Calculated properties

| Crystal | Space group | Method | Result |
|---|---|---|---|
| In₃AgTi₄ | I4/mmm | r²SCAN | volume of the unit cell 300.3 Å³; number of formula units Z 2 |
| NiSr₃O₄ | Pmmm | r²SCAN | volume of the unit cell 119.0 Å³; number of formula units Z 1 |
| PtCu2 | P-3m1 | r²SCAN | volume of the unit cell (3 atoms) 39.03 Å³ |
| HfO₄Se | Pnma | r2SCAN+D4 | volume of the unit cell 351.4 Å³; number of atoms in the cell 24 |
| Zn₃CdTeSe₃ | Pm | BEEF-vdW | volume of the unit cell 216.5 Å³; number of formula units Z 1; volume per atom 27.06 Å³ |
| CuLaC₂ | Amm2 | r²SCAN | volume of the unit cell 116.2 Å³; number of atoms in the cell 8 |
| AlInPAs | Pmm2 | MACE-MPA-0 (machine-learned potential) | volume of the unit cell 99.03 Å³; number of atoms in the cell 4 |
| ErNbRu2 | Fm-3m | GGA-PBEsol | volume of the unit cell 265.8 Å³; number of formula units Z 4; volume per atom 16.61 Å³ |
| body-centered cubic Mo | - | r²SCAN | volume of the unit cell (2 atoms) 31.35 Å³ |
| Sb₂O₂Se | I4/mmm | r²SCAN | volume of the unit cell (10 atoms) 169.6 Å³ |
| Ni₂PdPt | R3̄m | GGA-PBEsol | volume of the unit cell (hexagonal axes) 309.0 Å³; number of atoms in the cell 24 |
| MnUBa₂O₆ | Fm3̄m | GGA-PBEsol | volume of the unit cell 583.3 Å³; number of formula units Z 4; volume per atom 14.58 Å³ |
| Sc2S2Te | Immm | PET-OMAD-S (machine-learned potential) | volume of the unit cell 241.2 Å³; number of atoms in the cell 10 |
| CaSe | P6₃/mmc | r²SCAN | volume of the unit cell 106.5 Å³; number of formula units Z 2; volume per atom 26.62 Å³ |
| post-perovskite IrNaO₃ | - | r²SCAN | volume of the unit cell (Z = 4) 223.0 Å³; volume per atom 11.15 Å³ |
| Ga₂Ag₂CaSr | P3̄m1 | HSE12s+SOC | volume of the unit cell 148.1 Å³; number of formula units Z 1; volume per atom 24.69 Å³ |
| TcCrSr₂O₆ | C2/m | r2SCAN+U | volume of the unit cell 237.0 Å³; number of formula units Z 2 |
| CaF2-type CoSi₂ | - | WC | volume of the unit cell 151.6 Å³; number of formula units Z 4 |
| AlGa₃Ti₆ | P2₁/m | r²SCAN | volume of the unit cell 321.2 Å³; number of atoms in the cell 20 |
| Pd₄NaRbP₄ | Amm2 | r²SCAN | volume of the unit cell 433.4 Å³; number of formula units Z 2 |
| LaH₂Cl | R3̄m | HSE06+D3 | volume of the unit cell (hexagonal axes) 416.8 Å³; number of formula units Z 6 |
| SrZn2N2 | P-3m1 | PET-OMAD-S (machine-learned potential) | volume of the unit cell (Z = 1) 65.81 Å³ |
| Zr₃HfN₂ | Amm2 | r²SCAN | volume of the unit cell (12 atoms) 191.3 Å³ |
| PdCsF₆ | R3̄ | r²SCAN | volume of the unit cell (hexagonal axes, Z = 3) 407.8 Å³; volume per atom 16.99 Å³ |
| Cd3Zn3S4Se2 | P3m1 | DFT-LDA | volume of the unit cell (Z = 1) 267.9 Å³; volume per atom 22.33 Å³ |
| La2RhZn | P4/mmm | BLYP | volume of the unit cell (4 atoms) 105.1 Å³ |
| Cu₂PdSb₂ | C2/m | r2SCAN+rVV10 | volume of the unit cell (Z = 30) 2798 Å³ |
| HfTiPd | P4/nmm | GGA-PBEsol | volume of the unit cell 103.2 Å³; number of formula units Z 2 |
| VTaO₅ | P2₁/c | r2SCAN+U+rVV10 | volume of the unit cell 307.7 Å³; number of atoms in the cell 28 |
| Li5InAs2Te | I-4m2 | r2SCAN+rVV10 | volume of the unit cell 366.5 Å³; number of atoms in the cell 18 |
| RhScP | P6̄2m | r²SCAN | volume of the unit cell 135.5 Å³; number of formula units Z 3 |
| CaPt2AlSn | P4/nmm | GGA-PBEsol | volume of the unit cell (10 atoms) 199.2 Å³ |